First-principles data

According to r2SCAN, Cu₂Pt₃Zn₄ (C2/m) has a conventional cell volume (18 atoms) of 246.6 Å³ and a volume per atom of 13.70 Å³. At the r2SCAN level, Al₃CoIr₂ (P4/mmm) shows a conventional cell volume (6 atoms) of 76.62 Å³.